Compound	Symmetry	Case	Theory	Remark	Result	experimental value
Mg₃MoO₆	R-3, rhombohedral	mobile electrons	r²SCAN + SOC	-	Seebeck coefficient at 900 K (doping 1e+18 per cm³) -852 μV/K; Seebeck coefficient at 900 K (doping 1e+19 per cm³) -653 μV/K; Seebeck coefficient at 900 K (doping 1e+20 per cm³) -455 μV/K; Seebeck coefficient at 900 K (doping 1e+21 per cm³) -256 μV/K	-
CuGaGe₂N₄	I-4, tetragonal	-	r2SCAN	-	formation energy -0.2 eV/atom	-
coesite (SiO₂)	-	(010)-plane biaxial strain: -1%	PBEsol	-	lowest optical phonon at the zone centre (negative if imaginary) 80.97 cm⁻¹; mean electronic relative permittivity 2.697; long-wavelength refractive index (mean over directions) 1.642	unstrained SiO2 (coesite, monoclinic, C2/c): refractive index = 1.599 (at 589 nm); unstrained SiO2 (α-quartz, P3121): electronic permittivity = 2.4
cubic CaSiO₃ perovskite	-	(001)-plane biaxial strain: -2.25%	PBEsol	-	energy relative to the unstrained cell 12.63 meV/atom; mean in-plane stress, positive in tension -10.35 GPa	-
Sc₃HfTiN₅	R3m, rhombohedral	-	r²SCAN, from the optical spectrum	-	plasma energy of the free electrons 4.85 eV	-
amorphous O₇₁.₄₃Ta₂₈.₅₇	-	N at an interstitial site (Nᵢ)	HSE06	this method failed its lab check; a learned potential made the glass	standard deviation over sites of the transition level above valence band (+1/-3) 0.18 eV	-
PbSe	Cmcm	-	HSE06 with spin-orbit coupling	-	excess of the least direct gap over the band gap by HSE06 with spin-orbit coupling 0.01 eV; narrowing of HSE06's band gap by spin-orbit coupling 0.45 eV	-
wurtzite ZnSe	P6₃mc, hexagonal	-	ensemble Monte Carlo (on r²SCAN's valleys corrected by HSE06)	-	fall of the electrons' velocity between the field of its maximum and twice that field 33 %; maximum drift velocity of electrons 1.81 10⁷ cm/s; field at which electrons reach 90% of their maximum velocity 22 kV/cm; electron mobility along the field by Monte Carlo 890 cm²/(V s); field at the electrons' peak velocity 29 kV/cm; mean energy of electrons at 100 kV/cm 1.122 eV	-
CoRh₃Pt₂	C2/m, monoclinic	-	r2SCAN	-	density 15 g/cm³	-
forsterite (Mg₂SiO₄)	-	for T = 300 K	r2SCAN	-	median free path (heat carriers) 30 nm; median speed (heat carriers) 4.9 km/s; median lifetime (heat carriers) 5.2 ps	-
BaPuO4	Pbcm	-	r²SCAN shifted to the HSE06 gap	-	refractive index at long wavelengths 2.18; electronic permittivity 4.77; refractive index at 589 nm 2.35; birefringence at long wavelengths 0.118; birefringence at 589 nm 0.330; onset of direct absorption at 1 per μm 2.52 eV	-
FePt₅Cu₂	I4/mmm, tetragonal	-	r2SCAN	-	magnetisation 0.55 T; spin polarisation at Fermi level -26 %	-